Simulation summary

Formula  Space group  Case  Theory  Remark  Result
hexagonal LiPrGe  P-62m, #189  -  DFT-r2SCAN  -  ε_1 at 633 nm 12; absorptive part ε_2 of the complex permittivity for 633 nm light 24
tetragonal Ca2Mg2As2O  I4/mmm, #139  -  DFT-r2SCAN  -  shortest Mg–O bond length 2.10 angstrom; shortest Ca–O bond length 2.48 angstrom; shortest Mg–As bond length 2.87 angstrom
tetragonal Co3Cu5Be2  P4/mmm, #123  -  DFT-r2SCAN  -  formation energy per atom -0.02 eV per atom
trigonal Zn2SeS  P3m1, #156  -  DFT-r2SCAN  -  dE_g/dP 55.2 meV/GPa; calculated V(dE_g/dV) -3.90 eV; calculated direct-gap volume deformation potential a_V -3.90 eV; bulk modulus −V(∂P/∂V) 70.7 GPa
Sr2Cu2MgO2Se2  I4/mmm  -  r2SCAN+D3(BJ)-ATM  -  atomic volume 16.5 Å^3/atom
Cu2MnGeS4  Pmn21  -  r2SCAN shifted to the HSE06 gap  -  calculated onset energy in excess of the band gap E_g 0.07 eV; photon energy hν at the 10 per micron onset of direct absorption 2.80 eV; direct contribution to the absorption coefficient at 589 nm 0.68 per μm; ideal PCE at 0.5 μm absorber thickness (direct transitions only) 19.7 %
FeNi2GaN  P4/mmm  -  DFT-r2SCAN  -  magnetic moment 0.44 Bohr magnetons per atom
monoclinic LuScAu2O6  P2/m, #10  -  r2SCAN+rVV10  -  calculated minimum direct band gap 0.802 eV
monoclinic InAl2P2Sb  Cm, #8  -  DFT-r2SCAN  -  unit cell dimension a 13.60 angstrom; b-axis lattice constant 4.129 angstrom; unit-cell edge length c 5.852 angstrom; volumetric mass density 3.929 g/cm³; avg. NN distance r_NN 2.447 angstrom; angle between the a and c axes of the conventional cell 115.0 °
tetragonal NiAu3  P4/mmm, #123  (001)-plane biaxial strain: -3%  MACE-MPA-0 (machine-learned potential)  without LO-TO splitting  highest-frequency Γ mode without LO–TO splitting 187 cm-1
3R-niobium disulfide  R3m, #160  -  DFT-r2SCAN  -  a-axis plasma frequency 3.49 eV; Drude plasma frequency for E ∥ b 3.49 eV; plasma frequency for light polarized along c 0.56 eV; average plasma frequency parallel to the layers calculated with r2SCAN 3.49 eV
Na5CoH8  Cmmm  -  DFT-r2SCAN  -  B/G 1.37; longitudinal elastic wave velocity (v_l) 5.37 km/s; transverse speed of sound 3.26 km/s; mean sound speed 3.60 km/s; T_D 457 K; minimal lattice thermal conductivity (k_min) 1.2 W/m-K
monoclinic Al2TeS4  C2/m, #12  strained +3% in shear between [010] and [100]  DFT (LDA)  -  effective mass of electrons 0.38 m_e
MgO (100) [Fm-3m]/HfN (100) [Fm-3m] stack  -  -  r2SCAN+rVV10  this method missed its lab check  normal component of the film's electronic dielectric tensor 3.02
rhombohedral RbLaO2  R-3m, #166  -  DFT-r2SCAN  -  B/G 1.94; longitudinal elastic wave velocity (v_l) 4.73 km/s; transverse speed of sound 2.61 km/s; mean sound speed 2.91 km/s; T_D 321 K; minimal lattice thermal conductivity (k_min) 0.76 W/m-K
orthorhombic BaSm2S4  Pnma, #62  300 K  r2SCAN+rVV10  -  frequency ω at which the normalized cumulative κ_L of 100 nm grains reaches 50% 55 cm-1; frequency ω at which the normalized cumulative κ_L of 100 nm grains reaches 90% 108 cm-1
monoclinic SrHf(PO4)2  C2/m, #12  -  DFT-r2SCAN  -  calculated bandgap 5.40 eV
trigonal TbTmCF2  P3m1, #156  -  DFT-r2SCAN  -  effective mass of electrons 0.56 m_e
monoclinic NdPaSe4  C2/m, #12  -  r2SCAN+rVV10 shifted to the HSE06 gap  -  static refractive index n(0) 2.60; optical dielectric constant 6.76; refractive index at 589 nm 2.98; zero-frequency electronic birefringence Δn(0) 0.379; birefringence at 589 nm 0.621; photon energy hν at the 1 per micron onset of direct absorption 2.17 eV
a-Si40N40O20  -  titanium incorporated on the silicon site, mean across sites  DFT-HSE06  this method failed its lab check in oxides; a learned potential made the glass  (0/1−) thermodynamic transition level above the valence band edge 2.90 eV; (0/1−) thermodynamic transition level below the conduction band edge 1.78 eV; (1−/2−) thermodynamic transition level above the valence band edge 4.13 eV; (1−/2−) thermodynamic transition level below the conduction band edge 0.56 eV
trirutile magnesium antimonate  -  300 K  DFT-r2SCAN  -  50% quantile of the κ_L-weighted phonon frequency distribution 86 cm-1; 90% quantile of the κ_L-weighted phonon frequency distribution 194 cm-1
Mo3W3Pt2  C2  -  MACE-MPA-0 (machine-learned potential)  -  polycrystalline transverse sound velocity 1.894 km/s; Debye temperature (elastic) 254.4 K
tetragonal MgAuZn2  I-4m2, #119  -  DFT-r2SCAN  -  V_zz at the Mg nucleus 0.18 ×10²¹ V/m²; EFG asymmetry parameter η at the Mg site 0.00; Mg NQCC (absolute value) 0.865 MHz; highest Mg NQR frequency 0.259 MHz
HgMn(SeCN)4  I-4  -  DFT-r2SCAN  -  compression modulus 9 GPa
tetragonal HfPt2Zn  I4/mmm, #139  -  DFT-r2SCAN  -  V_zz at the Hf nucleus -5.27 ×10²¹ V/m²; EFG asymmetry parameter η at the Hf site 0.00; Hf NQCC (absolute value) 429 MHz; highest Hf NQR frequency 91.9 MHz; V_zz at the Zn nucleus 0.57 ×10²¹ V/m²; EFG asymmetry parameter η at the Zn site 0.00
rhombohedral Nb2W5  R-3m, #166  (0001)-plane biaxial strain: +0.5%  DFT-PBEsol  -  atomic volume 16.2 Å^3/atom
CaZn2As2 (0001) [P-3m1]/Al2O3 (01-12) [R-3c] stack, fit 2  -  -  r2SCAN+rVV10  -  W_sep 0.949 J/m²; shortest interatomic distance across the interface 2.07 angstrom; interface dipole 0.351 eV
orthorhombic Si3C2Ge(110)  Pmn21, #31  8.9 Å thick  DFT-r2SCAN  -  calculated bandgap 0.00 eV
tetragonal red lead  -  hydrogen in an interstitial position  r2SCAN with HSE06 band edges  -  (1+/1−) thermodynamic transition level above the valence band edge 1.61 eV; (1+/1−) thermodynamic transition level below the conduction band edge 0.48 eV
BiMnInO6  P-31c  -  r2SCAN+U  -  V_zz at the O nucleus -11.6 ×10²¹ V/m²; EFG asymmetry parameter η at the O site 0.20; O NQCC (absolute value) 7.16 MHz; highest O NQR frequency 2.13 MHz
trigonal hafnium tungstate  P-3m1, #164  -  r2SCAN+U  -  volumetric mass density 6.09 g/cm³; formation energy with respect to competing phases 52 meV per atom
Sr3TaO6  P21/c  -  DFT-r2SCAN  -  average QTAIM charge of Sr 1.61 e; average QTAIM charge of Ta 3.00 e; average QTAIM charge of O -1.31 e